Calculated properties

crystal	symmetry	theory	result
BaFe<sub>2</sub>NbO<sub>6</sub>	R3	PBEsol	cell volume V (hexagonal axes) 361.7 Å³; number of atoms in the cell 30; volume per atom 12.06 Å³
InAl3PSb3	R3m	OFR2	cell volume V (hexagonal axes) 674.7 Å³; number of formula units Z 3
RbCaSb	P4/nmm	PET-MAD-S 1.6 (machine-learned potential)	cell volume V (6 atoms) 244.8 Å³; volume per atom 40.79 Å³
EuSnNAs	P3m1	PBE	cell volume V (4 atoms) 91.42 Å³